Computed values

r2SCAN+rVV10 gives RbK3Pd2As2 in Pm a formation energy per atom of -0.47 eV/atom. r2SCAN+D4 predicts that Sb2Te3 in P-3c1 has an interlayer slip barrier per unit area of 0.75 meV Å⁻² and an interlayer slip barrier (harder-to-shear interface if there are two) of 0.75 meV Å⁻². r2SCAN meta-GGA predicts that Sn₂O(CN₂) (tin(II) oxide carbodiimide) in #56 has a bulk elastic modulus of 26 GPa. the study of doping limits (r2SCAN, against HSE06's band edges) predicts that ZnIn₂SnSb₄ in #121 has an n-type doping limit (E_CBM − EF) of -0.16 eV and a p-type pinning energy relative to the VBM of -0.12 eV.